DFT results

Formula & Space group & System & Functional & Result \\
\hline
triclinic Ti$_{5}$Ni$_{4}$P$_{4}$ & P$\bar{1}$ & neutral missing Ti atom (VTi) (11-fold site), 26-atom cell, from the pure elements & DFT (r2SCAN) & defect formation energy 3.2 eV \\
rhombohedral PtS$_{2}$ & R$\bar{3}$m & native Pt interstitial (Pt$_\text{i}$) & r2SCAN+rVV10 with HSE06 band edges & unpaired electrons (charge +2) 0.00; unpaired electrons (charge +1) 1; unpaired electrons (charge 0) 0.00 \\
hexagonal CeAuIn & P$\bar{6}$2m & - & DFT (r2SCAN) & net moment 0.4 μB per atom \\
rhombohedral PdRuF$_{6}$ & R$\bar{3}$ & - & DFT-PBEsol & energy of formation -1.5 eV per atom \\